DFT results

Q: What does DFT (r2SCAN) give for BaTl₂O₄ in Pnma, no. 62?
A: The unit cell volume is 433.7 Å³ and the number of formula units Z is 4.

Task: estimate the CHGNet 0.3.0 (machine-learned potential) result for cubic perovskite RuBaO₃ in Pm3̄m, no. 221.
Answer: unit cell volume 66.93 Å³ and number of formula units Z 1

Q: What does DFT-PBEsol give for cubic GeSe?
A: The unit cell volume (8 atoms) is 171.7 Å³.

Q: What does optB86b-vdW give for InBiS₂ in P6₃/mmc, no. 194?
A: The unit cell volume (8 atoms) is 208.6 Å³.

Q: What does DFT (r2SCAN) give for Al₂Fe₃V in Cmmm, no. 65?
A: The unit cell volume is 287.0 Å³ and the number of formula units Z is 4.

Q: What does r2SCAN+rVV10 give for Sn₂PaLiS₅ in Cmc2₁, no. 36?
A: The unit cell volume is 878.4 Å³ and the number of formula units Z is 4.

Task: estimate the PET-OMATPES (a learned potential that was trained on r2SCAN), at its own relaxed structure and not DFT's result for β-UO3 in P21 (remark: in space group P2_1/m).
Answer: unit cell volume (40 atoms) 612.0 Å³ and volume per atom 15.30 Å³

Q: What does DFT (r2SCAN) give for AgNiSrSi₂ in F222, no. 22?
A: The unit cell volume (Z = 4) is 364.0 Å³.

Task: estimate the DFT (r2SCAN) result for VRh5In4 in P4/mmm.
Answer: unit cell volume (10 atoms) 159.7 Å³ and volume per atom 15.97 Å³

Task: estimate the DFT (r2SCAN) result for InLa₂Ge₂ in P4/mbm, no. 127.
Answer: unit cell volume (10 atoms) 265.7 Å³

Task: estimate the SevenNet-0 (machine-learned potential) result for GaIn₃N₄ in Pm, no. 6.
Answer: unit cell volume 119.6 Å³, number of formula units Z 1 and volume per atom 14.94 Å³

Q: What does DFT (r2SCAN) give for ordered Hg₀.₅Zn₀.₅O in R3̄m, no. 166?
A: The unit cell volume (hexagonal axes, 12 atoms) is 161.4 Å³ and the volume per atom is 13.45 Å³.

Task: estimate the DFT (r2SCAN) result for zinc-blende BeSe in F4̄3m, no. 216.
Answer: unit cell volume (Z = 4) 137.6 Å³

Task: estimate the DFT-PBEsol result for TiAgGa2 in I-4m2.
Answer: unit cell volume 127.2 Å³ and number of atoms in the cell 8

Q: What does PBE+D3(BJ) give for YOI in P4/nmm, no. 129?
A: The unit cell volume (Z = 2) is 139.6 Å³ and the volume per atom is 23.26 Å³.

Q: What does DFT (r2SCAN) give for AgK₅O₂Po in P4/mmm, no. 123?
A: The unit cell volume (9 atoms) is 274.6 Å³.